Simulation summary

Crystal & Space group & Functional & Spin magnetisation [T] \\
\hline
GaTi$_{3}$VSe$_{8}$ & No. 160 & r2SCAN + spin-orbit coupling & 0.08 \\
V$_{3}$AlB$_{4}$ & No. 47 & r2SCAN + spin-orbit coupling & 0.19 \\
V$_{4}$FeGe$_{3}$ & No. 140 & r2SCAN + spin-orbit coupling & 0.30 \\
Ni5Pt6As & Immm & r2SCAN + spin-orbit coupling & 0.42 \\
Cr3Si-type V$_{3}$Ge & - & r2SCAN + spin-orbit coupling & 0.11 \\
CrNi6Ga & P4/mmm & r2SCAN + spin-orbit coupling & 0.18 \\
Li$_{4}$MnSc$_{3}$S$_{8}$ & No. 166 & r2SCAN + spin-orbit coupling & 0.17 \\
Fe$_{3}$Pd$_{2}$Pt & No. 65 & r2SCAN + spin-orbit coupling & 1.49 \\
MgMn$_{3}$Fe$_{3}$P$_{4}$ & No. 187 & r2SCAN + spin-orbit coupling & 0.95 \\
Mg$_{2}$Co$_{3}$MnS$_{8}$ & No. 166 & r2SCAN + spin-orbit coupling & 0.19 \\
Mn5Rh6As & Immm & r2SCAN + spin-orbit coupling & 1.56 \\
CoNi$_{2}$Pd$_{6}$ & No. 69 & r2SCAN + spin-orbit coupling & 0.59 \\
Cu$_{2}$InF$_{6}$ & No. 58 & r2SCAN + spin-orbit coupling & 0.10 \\
NiRh4CuAl2 & P4/mmm & r2SCAN + spin-orbit coupling & 0.26 \\
CaMn6SiO12 & I41/acd & r2SCAN + spin-orbit coupling & 1.31 \\
HfCo$_{2}$Au & No. 123 & r2SCAN + spin-orbit coupling & 0.19 \\